Computed values

We ran r2SCAN on PbGaO(BO3) (Pnma) and found that its Vzz(Pb) is -24.7 ×10²¹ V/m², its EFG asymmetry parameter η at the Pb site is 0.89, its Vzz(Ga) is -9.64 ×10²¹ V/m², its EFG asymmetry parameter η at the Ga site is 0.52, its magnitude of the Ga quadrupole coupling constant is 39.9 MHz and its highest-frequency Ga NQR line is 20.8 MHz.

When LaIrB (Cmce) is calculated with r2SCAN, the Vzz(La) is -6.48 ×10²¹ V/m², the EFG asymmetry parameter η at the La site is 0.54, the magnitude of the La quadrupole coupling constant is 32.3 MHz, the highest-frequency La NQR line is 6.71 MHz, the Vzz(B) is 1.93 ×10²¹ V/m² and the EFG asymmetry parameter η at the B site is 0.95.

When ScMgPd2Ga2 (P-3m1) is calculated with r2SCAN, the Vzz(Ga) is 12.4 ×10²¹ V/m², the EFG asymmetry parameter η at the Ga site is 0.00, the magnitude of the Ga quadrupole coupling constant is 51.2 MHz and the highest-frequency Ga NQR line is 25.6 MHz.

We ran r2SCAN on Pd5CuGe (C2/c) and found that its Vzz(Cu) is -0.56 ×10²¹ V/m², its EFG asymmetry parameter η at the Cu site is 0.61, its magnitude of the Cu quadrupole coupling constant is 3.00 MHz, its highest-frequency Cu NQR line is 1.59 MHz, its Vzz(Ge) is 7.02 ×10²¹ V/m² and its EFG asymmetry parameter η at the Ge site is 0.67.

We ran r2SCAN+U on Rb3Cu2ZnF9 (C2) and found that its Vzz(Cu) is -23.5 ×10²¹ V/m², its EFG asymmetry parameter η at the Cu site is 0.62, its magnitude of the Cu quadrupole coupling constant is 125 MHz, its highest-frequency Cu NQR line is 66.5 MHz, its Vzz(Zn) is -0.81 ×10²¹ V/m² and its EFG asymmetry parameter η at the Zn site is 0.62.

We ran r2SCAN on Ti5Al2C3 (R-3m) and found that its Vzz(Al) is -4.44 ×10²¹ V/m², its EFG asymmetry parameter η at the Al site is 0.00, its magnitude of the Al quadrupole coupling constant is 15.7 MHz and its highest-frequency Al NQR line is 4.72 MHz.

When Ag4TeCl2 (Cc) is calculated with r2SCAN+rVV10, the Vzz(Te) is 14.6 ×10²¹ V/m² and the EFG asymmetry parameter η at the Te site is 0.96.

We ran r2SCAN+rVV10 on BeGeSb2 (I-42d) and found that its Vzz(Be) is -0.022 ×10²¹ V/m², its EFG asymmetry parameter η at the Be site is 0.00, its magnitude of the Be quadrupole coupling constant is 0.028 MHz, its highest-frequency Be NQR line is 0.014 MHz, its Vzz(Ge) is 0.27 ×10²¹ V/m² and its EFG asymmetry parameter η at the Ge site is 0.00.

When Ti2MnIr2AuGa2 (Pmm2) is calculated with r2SCAN, the Vzz(Mn) is 0.93 ×10²¹ V/m², the magnitude of the Mn quadrupole coupling constant is 7.43 MHz and the highest-frequency Mn NQR line is 2.22 MHz.

When Sc2HfGa (P4/mmm) is calculated with r2SCAN, the Vzz(Sc) is -0.89 ×10²¹ V/m², the EFG asymmetry parameter η at the Sc site is 0.00, the magnitude of the Sc quadrupole coupling constant is 4.76 MHz, the highest-frequency Sc NQR line is 1.02 MHz, the Vzz(Hf) is 11.4 ×10²¹ V/m² and the EFG asymmetry parameter η at the Hf site is 0.00.

We ran r2SCAN on MgIr2Sn (P4/mmm) and found that its Vzz(Mg) is -1.09 ×10²¹ V/m², its EFG asymmetry parameter η at the Mg site is 0.00, its magnitude of the Mg quadrupole coupling constant is 5.22 MHz, its highest-frequency Mg NQR line is 1.57 MHz, its Vzz(Sn) is 2.29 ×10²¹ V/m² and its EFG asymmetry parameter η at the Sn site is 0.00.

We ran r2SCAN on MgZr2Sn (P4/mmm) and found that its Vzz(Mg) is -2.33 ×10²¹ V/m², its EFG asymmetry parameter η at the Mg site is 0.00, its magnitude of the Mg quadrupole coupling constant is 11.2 MHz, its highest-frequency Mg NQR line is 3.36 MHz, its Vzz(Zr) is -5.18 ×10²¹ V/m² and its EFG asymmetry parameter η at the Zr site is 0.90.

When CrCo2 (Cmcm) is calculated with r2SCAN, the Vzz(Cr) is -1.18 ×10²¹ V/m², the EFG asymmetry parameter η at the Cr site is 0.71, the magnitude of the Cr quadrupole coupling constant is 4.28 MHz and the highest-frequency Cr NQR line is 2.31 MHz.

We ran r2SCAN on TiCoNiGe (I-4m2) and found that its Vzz(Ti) is 0.92 ×10²¹ V/m², its EFG asymmetry parameter η at the Ti site is 0.00, its magnitude of the Ti quadrupole coupling constant is 5.47 MHz, its highest-frequency Ti NQR line is 1.17 MHz, its Vzz(Co) is -1.79 ×10²¹ V/m² and its EFG asymmetry parameter η at the Co site is 0.00.

We ran r2SCAN on Ca2Ni15Cu2 (R-3m) and found that its Vzz(Ca) is 1.46 ×10²¹ V/m², its EFG asymmetry parameter η at the Ca site is 0.00, its magnitude of the Ca quadrupole coupling constant is 1.44 MHz, its highest-frequency Ca NQR line is 0.308 MHz, its Vzz(Cu) is 2.17 ×10²¹ V/m² and its EFG asymmetry parameter η at the Cu site is 0.00.

When MnFeSi2 (P4/mmm) is calculated with r2SCAN, the Vzz(Si) is 0.00 ×10²¹ V/m².

When Cs2TlBiF6 (Fm-3m) is calculated with r2SCAN, the Vzz(Cs) is 0.00 ×10²¹ V/m², the Vzz(Tl) is 0.00 ×10²¹ V/m², the Vzz(Bi) is 0.00 ×10²¹ V/m², the Vzz(F) is 4.33 ×10²¹ V/m² and the EFG asymmetry parameter η at the F site is 0.00.

When RbNa3Ca4Cl12 (Im-3) is calculated with r2SCAN+rVV10, the Vzz(Rb) is 0.00 ×10²¹ V/m², the Vzz(Na) is 1.69 ×10²¹ V/m², the EFG asymmetry parameter η at the Na site is 0.14, the magnitude of the Na quadrupole coupling constant is 4.25 MHz, the highest-frequency Na NQR line is 2.13 MHz and the Vzz(Ca) is 0.05 ×10²¹ V/m².

When K2TlBSe3 (P21/m) is calculated with r2SCAN+rVV10, the Vzz(K) is -1.07 ×10²¹ V/m², the EFG asymmetry parameter η at the K site is 0.82, the magnitude of the K quadrupole coupling constant is 1.55 MHz, the highest-frequency K NQR line is 0.860 MHz, the Vzz(Tl) is -17.1 ×10²¹ V/m² and the EFG asymmetry parameter η at the Tl site is 0.74.

When Sr4CaAg2 (P2_1/m) is calculated with r2SCAN, the Vzz(Ca) is -0.81 ×10²¹ V/m², the EFG asymmetry parameter η at the Ca site is 0.60, the magnitude of the Ca quadrupole coupling constant is 0.802 MHz and the highest-frequency Ca NQR line is 0.165 MHz.

When MoNiIr (Imm2) is calculated with r2SCAN, the Vzz(Ni) is 1.03 ×10²¹ V/m² and the EFG asymmetry parameter η at the Ni site is 0.64.

When pyrochlore Tb2Ti2O7 is calculated with r2SCAN, the Vzz(Ti) is 4.20 ×10²¹ V/m², the EFG asymmetry parameter η at the Ti site is 0.00, the magnitude of the Ti quadrupole coupling constant is 25.1 MHz and the highest-frequency Ti NQR line is 5.37 MHz.

We ran r2SCAN on SrAuZn11 (C2/m) and found that its Vzz(Sr) is 1.99 ×10²¹ V/m², its EFG asymmetry parameter η at the Sr site is 0.97, its magnitude of the Sr quadrupole coupling constant is 14.7 MHz and its highest-frequency Sr NQR line is 2.25 MHz.

When Ca2GaBiP (P2_1/m) is calculated with r2SCAN+rVV10, the Vzz(Ga) is -6.86 ×10²¹ V/m², the EFG asymmetry parameter η at the Ga site is 0.32, the magnitude of the Ga quadrupole coupling constant is 28.4 MHz, the highest-frequency Ga NQR line is 14.4 MHz, the Vzz(Bi) is -37.6 ×10²¹ V/m² and the EFG asymmetry parameter η at the Bi site is 0.11.